DFT results

When lithium niobium oxide (LiNb3O8) (Cm) (at 8 GPa) is calculated with r²SCAN, the longest Li–neighbour distance in the first coordination sphere is 2.064 angstrom and the volumetric strain is -5.777 %.